According to DFT-r2SCAN, Ga3GeSr (space group I4mm, no. 107) has a density of states at the Fermi level of 0.23 per eV per atom.
According to DFT-r2SCAN, Ag2Pd (space group C2/m, no. 12) has a density of states at the Fermi level of 0.29 per eV per atom.
At the DFT-r2SCAN level, Ni12Sb3Sn (space group P4/mmm, no. 123) shows a density of states at the Fermi level of 0.76 per eV per atom.
At the DFT-r2SCAN level, Au4SbSn (space group P1, no. 1) shows a density of states at the Fermi level of 0.35 per eV per atom.
At the DFT-r2SCAN level, AsBaMn2N2 (space group P-1, no. 2) shows a density of states at the Fermi level of 0.095 per eV per atom.
At the DFT-r2SCAN level, CrRh2Ru (space group I4/mmm, no. 139) shows a density of states at the Fermi level of 0.65 per eV per atom.
At the DFT-r2SCAN level, Al2Hf4In5 (space group P2/m, no. 10) shows a density of states at the Fermi level of 0.47 per eV per atom.
According to DFT-r2SCAN, PdTiZn (space group P-3m1, no. 164) has a density of states at the Fermi level of 0.35 per eV per atom.
According to DFT-r2SCAN, B2O6ScSr (space group R-3, no. 148) has a density of states at the Fermi level of 0.57 per eV per atom.
According to DFT-r2SCAN, VNi14Zn (space group P4/mmm) has a density of states at the Fermi level of 1.01 per eV per atom.
According to DFT-r2SCAN, YRhZn (space group Cmcm) has a density of states at the Fermi level of 0.51 per eV per atom.
At the r2SCAN+rVV10 level, PTe2Y3 (space group C2/m, no. 12) shows a density of states at the Fermi level of 0.42 per eV per atom.
According to DFT-r2SCAN, Ca2Si9B36C (space group Cm) has a density of states at the Fermi level of 0.25 per eV per atom.
At the DFT-r2SCAN level, CrPdZr2 (space group P4/mmm, no. 123) shows a density of states at the Fermi level of 0.70 per eV per atom.
According to DFT-r2SCAN, Al5Fe10Ga (space group I422, no. 97) has a density of states at the Fermi level of 0.45 per eV per atom.
According to DFT-r2SCAN, Os2Si2Yb (space group I4/mmm, no. 139) has a density of states at the Fermi level of 1.11 per eV per atom.
At the DFT-r2SCAN level, MnPdZr2 (space group P4/mmm, no. 123) shows a density of states at the Fermi level of 0.60 per eV per atom.
At the DFT-r2SCAN level, AgIn (space group Pmmn) shows a density of states at the Fermi level of 0.28 per eV per atom.
According to DFT-r2SCAN, B2 TiCu (space group Pm-3m) has a density of states at the Fermi level of 0.42 per eV per atom.
At the DFT-r2SCAN level, AuTa3 (space group P4/mmm, no. 123) shows a density of states at the Fermi level of 0.83 per eV per atom.
According to DFT-r2SCAN, Y3Pt2Zn3 (space group P-62m) has a density of states at the Fermi level of 0.61 per eV per atom.
At the DFT-r2SCAN level, Sc6PS3 (space group P21/m) shows a density of states at the Fermi level of 0.57 per eV per atom.
At the DFT-r2SCAN level, CrGeTi (space group I4/mmm, no. 139) shows a density of states at the Fermi level of 0.51 per eV per atom.
According to DFT-r2SCAN, Ga2Ir3La3 (space group Cmcm, no. 63) has a density of states at the Fermi level of 0.49 per eV per atom.
At the DFT-r2SCAN level, Nb2MnFe3 (space group P63/mmc) shows a density of states at the Fermi level of 0.76 per eV per atom.
At the DFT-r2SCAN level, YIrAl11 (space group C2/m) shows a density of states at the Fermi level of 0.39 per eV per atom.
At the DFT-r2SCAN level, La2Ir4InGa3 (space group P-4m2) shows a density of states at the Fermi level of 0.39 per eV per atom.
According to DFT-r2SCAN, Al3Ca (space group P63/mmc, no. 194) has a density of states at the Fermi level of 0.42 per eV per atom.
According to DFT-r2SCAN, In3Pd5Sr2 (space group Ibam, no. 72) has a density of states at the Fermi level of 0.44 per eV per atom.
At the DFT-r2SCAN level, AgAlAu4Mg2 (space group R-3m, no. 166) shows a density of states at the Fermi level of 0.25 per eV per atom.
According to DFT-r2SCAN, AlPt2Zn (space group P4/mmm, no. 123) has a density of states at the Fermi level of 0.22 per eV per atom.
According to DFT-r2SCAN, Al3Ge2La3 (space group Cmcm, no. 63) has a density of states at the Fermi level of 0.57 per eV per atom.